DFT (r2SCAN) predicts that rhombohedral Ga4HgAs4S in R3m has a volume of the conventional unit cell (hexagonal axes) of 699.4 Å³ and a number of formula units Z of 3.

DFT (PBE) predicts that L12 Al3Li has a volume of the conventional unit cell of 65.24 Å³ and a number of atoms in the cell of 4.

DFT (LDA) predicts that cubic GeHfO3 in Pm-3m has a volume of the conventional unit cell of 65.59 Å³ and a number of atoms in the cell of 5.

DFT (PBEsol) gives orthorhombic TaAlLiP3 in Ama2 a volume of the conventional unit cell of 463.4 Å³, a number of formula units Z of 4 and a volume per atom of 19.31 Å³.